Computed values

At the r²SCAN level, Er2SiO4S in Cmce, No. 64 shows a C11 of 257 GPa, a C12 of 57.3 GPa, a C13 of 72.1 GPa, a C22 of 218 GPa, a C23 of 91.8 GPa and a C33 of 283 GPa.